r2SCAN predicts that MgSc2Se4 (space group No. 63) has a total magnetic moment per formula unit of 0.00 μB. PBE predicts that NaBF4 (space group I-42m) has a total spin moment of 0.00 μB per formula unit. sX-LDA predicts that DyVO4 (space group I41/a) (remark: doubtful; other calculations of this phase find no net moment) has a magnetic moment of 5.00 μB per formula unit. LDA predicts that Mg6CoNi2 (space group No. 3) has a net moment per formula unit of 0.00 μB. r2SCAN+U gives SnVO(PO4) (space group No. 2) (remark: the magnetic order is undecided) a total spin moment per formula unit of 0.00 μB. r2SCAN+rVV10 gives K2Sn2Se5 (space group No. 15) a total magnetic moment of 0.00 μB per formula unit. r2SCAN+rVV10 gives K4Os2OCl10 (space group I4/mmm) a total magnetic moment of 0.00 μB per formula unit. r2SCAN gives ZrV2Al4 (space group No. 139) a total magnetic moment of 0.00 μB/formula unit.